Simulation summary

According to DFT-r2SCAN, lanthanum aluminate [P-1, No. 2] has a unit cell volume (Z = 6) of 415.5 Å³.
According to r²SCAN+rVV10, P2S3 [Pmn21] has a unit cell volume of 247.6 Å³, a number of atoms in the cell of 10 and a volume per atom of 24.76 Å³.
According to vdW-DF-cx, rock-salt lutetium monosulfide has a unit cell volume (8 atoms) of 151.9 Å³.
At the DFT-PBE level, K₂ScTa₂O₈ [P4/mmm, No. 123] shows a unit cell volume (13 atoms) of 210.7 Å³.
At the DFT-r2SCAN level, NdZrH4 [P4/mmm] shows a unit cell volume of 67.02 Å³ and a number of atoms in the cell of 6.
According to PET-OMat-S (machine-learned potential), CeRu₂Si₂ [I4/mmm, No. 139] has a unit cell volume (Z = 2) of 171.4 Å³.
At the DFT-r2SCAN level, RbGdTi₂O₆ [Cmc2₁, No. 36] shows a unit cell volume of 494.4 Å³ and a number of formula units Z of 4.
At the DFT-PBEsol level, Ni₃AgAl₄ [R3m, No. 160] shows a unit cell volume (hexagonal axes) of 332.0 Å³, a number of formula units Z of 3 and a volume per atom of 13.83 Å³.
According to DFT-r2SCAN, Mg₂HgCdS₄ [P-42m, No. 111] has a unit cell volume of 192.3 Å³ and a number of atoms in the cell of 8.
At the DFT-r2SCAN level, PbGe [F-43m, No. 216] shows a unit cell volume (8 atoms) of 253.8 Å³.
According to revPBE, Ga3InO6 [R3] has a unit cell volume (hexagonal axes) of 335.1 Å³ and a number of formula units Z of 3.
At the DFT-r2SCAN level, LuTi₅Al₃ [P-6m2, No. 187] shows a unit cell volume of 320.0 Å³, a number of atoms in the cell of 18 and a volume per atom of 17.78 Å³.
At the DFT-PBEsol level, Fe₂NiPt [P4/mmm, No. 123] shows a unit cell volume of 48.49 Å³ and a number of formula units Z of 1.
According to r²SCAN+U, PdTi2O6 [P42/mnm] has a unit cell volume (18 atoms) of 189.9 Å³.
According to DFT-r2SCAN, ScHf₆Sn₂N₆ [P-3m1, No. 164] has a unit cell volume of 207.8 Å³ and a number of atoms in the cell of 15.
According to DFT-r2SCAN, LiGaTeS [I212121] has a unit cell volume of 391.7 Å³ and a number of formula units Z of 4.